First-principles data

Within r2SCAN+D4, AuS2Cl (C2221) (remark: doubtful) is found to have a harmonic mean of the directional hole effective masses of 0.810 mₑ. ordered BaMo0.5W0.5O4 (I-4) (1 + 1 superlattice) was studied in DFT-r2SCAN (remark: doubtful), where its harmonic mean of the directional hole effective masses equals 3.144 mₑ. Within WC, Mg3CdZn2Se6 (P3m1) is found to have a harmonic mean of the directional hole effective masses of 0.432 mₑ. Within AM05, ZnCdHg4Se2Te4 (C2) is found to have a harmonic mean of the directional hole effective masses of 0.819 mₑ.